{"compound": "cubic O7 Sc2 Ti2", "space_group": "Fd-3m", "method": "DFT (r2SCAN)", "net moment m per formula unit [μB]": 0.00}
{"compound": "orthorhombic Cd1 Ge1 Sb2 Sn1", "space_group": "Imma", "method": "r2SCAN+rVV10", "net magnetic moment [μB per formula unit]": 0.00}
{"compound": "triclinic Ba7 Cu4 La16 Mg1 O40 Pt4", "space_group": "P1", "method": "r2SCAN+U", "remark": "the magnetic order is undecided", "net magnetic moment [μB per formula unit]": 4.00}
{"compound": "triclinic C4 F12 P2", "space_group": "P-1", "method": "r2SCAN+rVV10", "total magnetic moment per formula unit [μB]": 0.00}
{"compound": "monoclinic Pd2 Sn1 Sr2", "space_group": "C2/c", "method": "r2SCAN+rVV10", "magnetic moment [μB per formula unit]": 0.00}
{"compound": "monoclinic Co1 Li3 Mn1 Ni1 O6", "space_group": "C2", "method": "revPBE+D3", "remark": "in its own antiferromagnetic order", "net moment [μB/formula unit]": 0.00}
{"compound": "orthorhombic F2 Sn1", "space_group": "Fdd2", "method": "HSE06+D3", "net moment m per formula unit [μB]": 0.00}
{"compound": "rutile-type FeF2", "method": "r2SCAN+rVV10", "remark": "in its own antiferromagnetic order", "magnetic moment per formula unit [μB]": 0.00}
{"compound": "orthorhombic Cu1 O3 Sn1", "space_group": "Pnma", "method": "DFT-PBEsol", "remark": "another spin order may be lower", "total spin moment per formula unit [μB]": 1.0}
{"compound": "tetragonal Cu1 Mn1 Nb6", "space_group": "I4/mmm", "method": "DFT (r2SCAN)", "net moment m per formula unit [μB]": 0.00}
{"compound": "triclinic Fe5 Na2 O11 Pb2", "space_group": "P1", "method": "r2SCAN+rVV10", "total spin moment [μB/formula unit]": 4.0}
{"compound": "double perovskite Cs2NaYI6", "space_group": "Fm-3m", "method": "DFT (r2SCAN)", "net magnetic moment [μB per formula unit]": 0.00}
{"compound": "tetragonal Ag2 Al1 B1 Se4", "space_group": "I-4", "method": "r2SCAN+rVV10", "net magnetic moment [μB per formula unit]": 0.00}
{"compound": "tetragonal B4 Fe4 Pd1 Pt1", "space_group": "P4/m", "method": "DFT (r2SCAN)", "remark": "another spin order may be lower", "magnetic moment [μB/formula unit]": 10.50}
{"compound": "Fe4AlGaO8", "space_group": "F-43m", "method": "DFT-PBEsol", "remark": "another spin order may be lower", "total spin moment per formula unit [μB]": 18.00}
{"compound": "orthorhombic Hf1 Ir2 Nb1 Si2", "space_group": "Pmn21", "method": "DFT (r2SCAN)", "net moment per formula unit [μB]": 0.00}
{"compound": "orthorhombic Cs1 O3 Tl1 V1", "space_group": "Cmcm", "method": "DFT (r2SCAN)", "remark": "another spin order may be lower", "net magnetic moment [μB per formula unit]": 1.00}
{"compound": "orthorhombic Fe1 H1 Se2", "space_group": "Pca21", "method": "DFT (r2SCAN)", "remark": "the magnetic order is undecided", "magnetic moment per formula unit [μB]": 0.00}
{"compound": "Mg8GeSb", "space_group": "Pmmm", "method": "vdW-DF-cx", "total magnetic moment [μB per formula unit]": 0.00}
{"compound": "orthorhombic Ca24 Cd1 Mg7 O32", "space_group": "Fmmm", "method": "r2SCAN0", "magnetic moment [μB/formula unit]": 0.00}
{"compound": "hexagonal As3 K1 Sc4 Te2", "space_group": "P63/mmc", "method": "DFT (r2SCAN)", "magnetic moment [μB/formula unit]": 0.00}
{"compound": "rhombohedral Hf2 Mo1 S6", "space_group": "R-3", "method": "r2SCAN+rVV10", "remark": "another spin order may be lower", "total spin moment [μB/formula unit]": 2.00}
{"compound": "cubic Ag1 Ti1", "space_group": "Pm-3m", "method": "PBEsol+SOC", "remark": "another spin order may be lower", "magnetic moment [μB per formula unit]": 0.96}
{"compound": "tetragonal Mn1 O7 Sn2 Sr2", "space_group": "P-421m", "method": "DFT (r2SCAN)", "magnetic moment [μB per formula unit]": 0.00}